Calculated properties

compound; symmetry; system; method; remark; result
SrTcO3; Pm-3m; -; r²SCAN; -; magnetic moment 0.00 Bohr magnetons per atom
UNaBr6; C2/c; -; r2SCAN+rVV10; -; "nearest-neighbour U–Br distance 2.69 angstrom; nearest-neighbour Na–Br distance 2.89 angstrom"
amorphous HfO2–Y2O3 (75 mol% HfO2, 25 mol% Y2O3); -; -; r2SCAN+rVV10; a learned potential made the glass; "dens. 7.819 g/cm3; E 124.721 GPa; average cation coordination 6.367; mean bond length 2.185 angstrom; formation energy relative to the pure elements -3.795 eV atom⁻¹"
NiFe3Sb2P6O24; R3; -; r2SCAN+U; -; "energy above hull (E_hull) 87 meV atom⁻¹; crystallographic density Dx 3.77 g/cm3; formation energy with SOC -2.061 eV atom⁻¹"
Cu2Pt3; P4/m; (110) surface, 12.9 Å thick; rev-vdW-DF2; -; vacuum work function 5.15 eV
ZrSc3C2Sb2; P3m1; -; r²SCAN; -; "width of the photon-energy range with hyperbolic dispersion 0.00 eV; avg. Im ε_inter for λ from 800 to 2500 nm 30"
ordered In0.25Ga0.75Sb; P-43m; Va_{Ga}⁰, Ga-rich conditions; r2SCAN+rVV10; -; unrelaxed formation energy E_f 2.66 eV
BiTi2As; R-3m; -; PBEsol; -; "density of states within about 0.2 eV of the Fermi energy 0.646 states/eV per atom; average electron speed at the Fermi level 2.572 10⁵ m/s; Voigt–Reuss–Hill shear modulus 49.83 GPa; VRH Young's modulus 128.4 GPa; C11 156.9 GPa; C12 64.49 GPa"